Simulation summary

r2SCAN+rVV10 run on KB3S5 (P1) finished: energy above competing phases = -10 meV/atom